DFT results

| Crystal | Space group | Case | Theory | Result |
|---|---|---|---|---|
| tetragonal LiCaBN2 | P4/nmm, #129 | - | r²SCAN | crystallographic density D_x 2.28 g/cm³; signed distance to the hull of all other phases (positive above) 48 meV/atom; cohesive energy (E_coh) 5.07 eV/atom |
| VS2 | P-3m1 | wavelength: 633, thickness: 200 | PBEsol | minimum plasma energy over polarizations 2.65 eV; reflectance at 633 nm 41 %; plasmonic figure of merit −ε′/ε″ at 633 nm 0.00; CIE L* 64; color coordinate a* 7; color coordinate b* -4 |
| Ta3S4 | P-3m1 | - | r²SCAN+rVV10 | ΔH_f -0.89 eV/atom |
| tetragonal Rb2IF | P4/mmm, #123 | - | PBEsol | isotropic shear modulus μ (Hill approximation) 7.00 GPa; Hill Young's modulus E_H 17.87 GPa; highest Γ-point phonon frequency of the simulation cell 128.6 cm^-1; VRH Poisson's ratio 0.277; longitudinal wave velocity of the polycrystalline aggregate 2.608 km/s; polycrystalline transverse sound velocity 1.449 km/s |